Calculated properties

| crystal | space group | functional | result |
|---|---|---|---|
| BaPb4SnS6 | C2/m | PBEsol | cell volume V 633.5 Å³; number of atoms in the cell 24 |
| S$_2$O$_3$Cl$_3$ | P$\bar{1}$, No. 2 | r²SCAN+D4 | cell volume V (Z = 2) 329.4 Å³ |
| MgNiPtZn | F-43m | MACE-MPA-0 (machine-learned potential) | cell volume V (16 atoms) 226.9 Å³ |
| NaGe$_3$ | Pm$\bar{3}$m, No. 221 | PBEsol | cell volume V (Z = 1) 75.59 Å³ |